First-principles data

CsCdAsO₄ [P2₁/m, monoclinic]
functional: r2SCAN meta-GGA
volume: 18 Å³ per atom

Ag₃ZnSn [P2₁/m, monoclinic]
functional: r2SCAN meta-GGA
electrons per atom (filled shells, Ag 4d): 9.8
band centre from the Fermi level (filled shells, Ag 4d): -5.08 eV
electrons per atom (filled shells, Zn 3d): 10
band centre from the Fermi level (filled shells, Zn 3d): -7.73 eV
electrons per atom (filled shells, Sn 5s): 1.7
band centre from the Fermi level (filled shells, Sn 5s): -7.16 eV

CaYZnAl [F-43m, cubic]
functional: r2SCAN meta-GGA
states at the Fermi level: 0.42 per eV per atom

Tl3F5 [Pnma]
functional: r²SCAN0
electronic permittivity: 2.97
lowest optical vibration at Γ: -22 cm⁻¹
highest vibration at Γ, with the longitudinal shift: 519 cm⁻¹

C₁₁H₁₆O₆ [P2₁, monoclinic]
functional: r²SCAN+rVV10
mean Bader charge (C): 0.45 e
mean Bader charge (H): 0.14 e
mean Bader charge (O): -1.19 e

BaGa₂O₄ [Cc, monoclinic], CB electrons
functional: r²SCAN+SOC
Seebeck coefficient at 600 K (doping 1e+18 per cm³): -464 μV/K
Seebeck coefficient at 600 K (doping 1e+19 per cm³): -269 μV/K
Seebeck coefficient at 600 K (doping 1e+20 per cm³): -104 μV/K

Bi₂MgNiO₆ [P2₁/c, monoclinic]
functional: r²SCAN+U
formation energy: -1.5 eV per atom

beta-HfMo2O8 [C2/c], Fe on Hf's site
functional: r²SCAN with HSE06 band edges
transition level above valence band (-1/-2): 3.70 eV

CaCuSi [I4₁md, tetragonal]
functional: r2SCAN meta-GGA
formation energy: -0.4 eV per atom

body-centered cubic K (100) on a rhombohedral MgCN₂ (01-12) substrate
functional: r²SCAN+rVV10
shortest distance across: 2.89 Å
interface dipole: 0.217 eV

CuVS₂ [R3m, rhombohedral]
functional: HSE06 hybrid DFT
calculated least direct gap: 1.42 eV

Tl₆PbCl₈ [R-3, rhombohedral]
functional: r²SCAN+rVV10
hole mass (in the ab plane): 1.9 m_e
hole mass (along c): 2.1 m_e

PdTa₂Te₆ [C2/m, monoclinic], neutral palladium-on-tellurium antisite defect (site 3 of 3), supercell of 27 atoms
functional: HSE06 hybrid DFT
density of states within about 0.4 eV of the Fermi level: 0.276 states/eV per atom

HfTa₂Nb₃N₆ [P-6m2, hexagonal], oxygen incorporated on the nitrogen sublattice (next to 6 Nb), site fraction 1/24
functional: HSE06 hybrid DFT
density of states within about 0.4 eV of the Fermi level: 0.140 states/eV per atom

antifluorite Rb₂O
functional: r²SCAN+rVV10
electron density of states mass: 0.36 m_e
effective density of conduction states at 300 K: 5.5e+18 per cm³
distance to the next conduction band: 3.11 eV
hole mass: 4.1 m_e
hole density of states mass: 14 m_e
effective density of valence states at 300 K: 1.3e+21 per cm³

AgAu4Zn3 [P4/mmm]
functional: r2SCAN meta-GGA
states at the Fermi level per eV per atom of its element (Ag 4d): 0.047
states at the Fermi level per eV per atom of its element (Au 5d): 0.062
states at the Fermi level per eV per atom of its element (Zn 3d): 0.005